{"formula": "vacancy-ordered double perovskite rubidium hexaiodoplatinate(111) slab", "case": "against: TiO2", "xc": "r²SCAN+rVV10", "remark": "about 0.6 eV more on a face of like energy", "VBM depth below vacuum (semi-local functional) [eV]": 5.58, "semilocal electron affinity χ = E_vac − EC [eV]": 5.17}
{"formula": "hexagonal MoBr3 (molybdenum tribromide)", "sg": "P63/mcm", "xc": "r²SCAN+U+rVV10", "m* of holes parallel to the (001) plane [m0]": 4.6, "mh* along c [m0]": 2.5}
{"formula": "alpha-V2O5", "sg": "Pmmn", "case": "interstitial O", "xc": "r²SCAN+rVV10 with HSE06 band edges", "remark": "further charges may be stable", "transition level ε(0/−2) measured from the VBM [eV]": 2.71, "transition level ε(0/−2) measured down from the CBM [eV]": 0.55}
{"formula": "MgTe", "sg": "Fm-3m", "xc": "BLYP", "calculated band gap Eg [eV]": 0.41, "lab value": "MgTe (phase not stated): band gap 3.5 eV (approximate value)"}
{"formula": "BeCdSn2P4", "sg": "I-4", "xc": "r2SCAN meta-GGA", "elastic stiffness C11 [GPa]": 107, "elastic stiffness C12 [GPa]": 52.7, "elastic stiffness C13 [GPa]": 53.0, "elastic stiffness C33 [GPa]": 113, "elastic stiffness C44 [GPa]": 53.0, "elastic stiffness C66 [GPa]": 52.9}
{"formula": "tetragonal BaZnAl3", "sg": "I4mm", "xc": "r2SCAN meta-GGA", "DOS(EF) [per eV per atom]": 0.34}
{"formula": "film of HfN(100) [Fm-3m] on MgBr2(0001) [P-3m1]", "xc": "r²SCAN+rVV10", "d_min (film–substrate) [Å]": 3.11, "interface dipole [eV]": 0.00}
{"formula": "tetragonal NiPt6Sn", "sg": "P4/mmm", "xc": "r2SCAN meta-GGA", "d ln M/d ln V": 1.06, "bulk modulus (K) [GPa]": 225}
{"formula": "rhombohedral YPaC2(10-14) slab", "sg": "R-3m", "xc": "r2SCAN meta-GGA", "remark": "on (10−14), next to C and Pa", "activation barrier Ea for dissociative adsorption of N2(g) calculated with the r2SCAN functional [eV]": 0.68}
{"formula": "tetragonal Cu4AlS4", "sg": "I-42m", "xc": "r2SCAN meta-GGA", "calculated band gap Eg [eV]": 0.00}
{"formula": "monoclinic Na3ErSb2Te6", "sg": "C2/m", "xc": "r²SCAN+rVV10 shifted to the HSE06 gap", "remark": "4f levels left out", "calculated energy difference ΔE (absorption onset minus band gap) [eV]": 0.31, "direct absorption onset at α = 10 μm⁻¹ [eV]": 2.07, "ideal PCE at 0.5 μm absorber thickness (direct transitions only) [%]": 17.6}
{"formula": "rhombohedral ScSb3Te6", "sg": "R-3m", "case": "vacancy-mediated Te self-diffusion, ion charge: -2, path: the easiest", "xc": "HSE06 on a learned potential's paths", "E_mig [eV]": 1.63}
{"formula": "rhombohedral AuRhO2", "sg": "R-3m", "case": "[1-100]–[0001] shear strain: +1.8%", "xc": "HSE06 hybrid DFT", "average nearest-neighbor distance [Å]": 2.043, "shortest Au–neighbor distance in the first coordination shell [Å]": 2.057, "longest Au–X distance (X = first-shell neighbor) [Å]": 2.057}
{"formula": "rhombohedral Al5P2As2Bi", "sg": "R3m", "case": "(0001)-plane biaxial strain: -0.5%", "xc": "HSEsol", "cell volume per atom [Å^3/atom]": 22.9}
{"formula": "amorphous SiScOxNy (Si:Sc = 71:29, O:N = 82:18)", "xc": "r2SCAN meta-GGA", "remark": "a learned potential made the glass", "energy of formation [eV per atom]": -2.728}
{"formula": "orthorhombic Cs3BO3 (cesium orthoborate)", "sg": "Pbam", "xc": "r²SCAN + spin-orbit coupling", "valence-band spin splitting [meV]": 0.00, "coefficient α of the SOC-induced valence-band spin splitting [eV Å]": 0.00, "spin-splitting energy ΔE (CB) [meV]": 0.00, "conduction-band spin-splitting coefficient α [eV Å]": 0.00}